Computed values

Task: estimate the HSE06+SOC result for NbScMg2N4 (P2/m).
Answer: undoped Seebeck coefficient with scattering by density of states (600 K) -751 μV/K and undoped Seebeck coefficient with scattering by density of states (900 K) -556 μV/K

Q: What does r2SCAN+SOC give for InCdPS (R3m)?
A: The undoped Seebeck coefficient with scattering by density of states (600 K) is -964 μV/K and the undoped Seebeck coefficient with scattering by density of states (900 K) is -640 μV/K.

Q: What does r2SCAN+SOC give for CdTl2GeTe4 (I-42m) (remark: The undoped crystal's own electrons and holes change the coefficient by 10 μV/K or more up to 10¹⁹ per cm³ at 600 K and up to 10¹⁹ at 900 K, and the second set's often at heavier doping and lower temperature too. Those values, of which some even have their sign reversed, hang on the gap, and on giving electrons and holes the same relaxation time. r2SCAN usually makes a gap too narrow. HSE06 gives these bands a gap of 0.59 eV)?
A: The undoped Seebeck coefficient with scattering by density of states (300 K) is -54 μV/K, the undoped Seebeck coefficient with scattering by density of states (600 K) is 38 μV/K and the undoped Seebeck coefficient with scattering by density of states (900 K) is 35 μV/K.